Task: estimate the r2SCAN result for MnZnSe2 (R3m) (remark: not the ground state).
Answer: total spin moment 5.0 μB per formula unit